Simulation summary

At the rev-vdW-DF2 level, S$_{3}$Th$_{2}$ [Pnma] shows an energy of formation of -2.08 eV per atom. In the lab, it shows a formation enthalpy of -262 kcal/mol (298 K).
According to r2SCAN shifted to the HSE06 gap, GeV4S8 [F-43m] has a direct absorption at 589 nm of 10 per μm and an efficiency of an ideal solar cell 0.5 μm thick by direct absorption of 27.6 %.
At the SevenNet-l3i5 (machine-learned potential) level, Pb$_{7}$S$_{5}$Se$_{2}$ [P$\bar{1}$] shows a bulk modulus of 50 GPa.
At the LDA+SOC level, CoSn$_{2}$ [I4/mcm] (+1.5% [110] uniaxial strain) shows a density of states within about 0.2 eV of the Fermi level of 0.511 states/eV per atom.
According to mBJ, ClCs$_{2}$I$_{3}$Sr [Immm] (remark: doubtful) has a hole mass (harmonic mean over directions) of 2.886 m_e.
At the r²SCAN level, HfYZn$_{4}$ [Pmmm] shows a states at the Fermi level per eV per atom of its element (Y 4d) of 1.15, a states at the Fermi level per eV per atom of its element (Hf 5d) of 1.62 and a states at the Fermi level per eV per atom of its element (Zn 3d) of 0.020.
At the MACE-MPA-0 (machine-learned potential) level, Al$_{2}$MgTe$_{4}$ [Ama2] shows an energy of formation of -0.58 eV per atom.
According to r²SCAN, ZnS [P63mc] has a calculated least direct gap of 2.71 eV. As measured, ZnS (sphalerite, F-43m) has a band gap of 3.7 eV (0 K).